First-principles data

| Compound | Symmetry | System | Method | Remark | Result |
|---|---|---|---|---|---|
| CaSe3Sr2 | P-3m1 | free holes | HSE06 with spin–orbit coupling | - | Seebeck coefficient at 600 K (doping 1e+18 per cm³) 580 μV/K; Seebeck coefficient at 600 K (doping 1e+19 per cm³) 383 μV/K; Seebeck coefficient at 600 K (doping 1e+20 per cm³) 194 μV/K |
| TiVO3 | R-3 | - | r²SCAN+U | - | field gradient Vzz (Ti) 1.81 ×10²¹ V/m²; field gradient's asymmetry (Ti) 0.00; quadrupole coupling size (Ti) 10.8 MHz; highest NQR line (Ti) 2.32 MHz; field gradient Vzz (V) 0.61 ×10²¹ V/m²; field gradient's asymmetry (V) 0.00 |
| Na3CaYSe4 | P-43m | - | PET-OMat-S (machine-learned potential) | - | formation energy -1.3 eV per atom |
| cubic CoSe2 | Pa-3 | - | r2SCAN | - | rms displacement along one axis at 0 K (Co) 0.040 Å; rms displacement along one axis at 0 K (Se) 0.038 Å |
| Ge2Sb2Se5 | P-3m1 | conduction electrons | HSE06 with spin–orbit coupling | - | highest power factor over relaxation time (with a coefficient of at least 100 microvolt per K, 300 K) 2.2 ×10¹⁰ W/(m K² s) |
| CsCuO2Rb2 | I4/mmm | - | r²SCAN+rVV10 shifted to the HSE06 gap | - | refractive index at 589 nm (across c) 1.90; refractive index at 589 nm (along c) 1.87 |
| CaCd2ZnSe4 | R3m | - | r2SCAN | without LO-TO splitting | highest zone-center phonon 257 cm⁻¹ |
| La2OSe2 | P21/c | - | r2SCAN | - | highest phonon frequency 415 cm-1; mean phonon frequency 162 cm-1; Debye temperature of the mean phonon frequency 311 K; widest phonon gap 63 cm-1; zero point energy 30.1 meV/atom; isochoric specific heat at 298 K 0.259 J/(g K) |
| Fe3Al2Si3 | P-1 | interstitial N | r2SCAN | - | volume that one added N atom takes up 7.9 Å³; change of the cell's net moment with one N atom added 0.00 μB |
| BaMgBiH | P3m1 | - | HSE06 | - | calculated band gap 2.0 eV |
| La3PuRb3Se8 | R-3m | - | r²SCAN+rVV10 | - | sizes of spin moments (with spin-orbit coupling, Pu) 3.98 μB |
| Ba3OS2Se2Si | Cm | - | r²SCAN+D3(BJ)-ATM | doubtful | electron effective mass 0.90 electron masses |
| Tl2PbVCl6 | P-1 | - | r²SCAN+U+rVV10 | - | energy above hull 46 meV/atom; density 5.24 g/cm³; formation energy with spin-orbit coupling -1.269 eV/atom |
| AlCCrY2 | P4/mmm | - | r²SCAN with spin–orbit coupling | - | orbital moments (spins along a, Cr) -0.021 μB |
| MnPtNi2N | P4/mmm | Cr substituting for Mn, 1 in 8 | PBEsol | doubtful: it relaxed to a cell whose proportions differ from the given one's by over 8% | substitution energy 0.1 eV |
| Br8Fe2RbSn | P1 | - | r²SCAN+U+rVV10 | - | volume 34 Å³ per atom |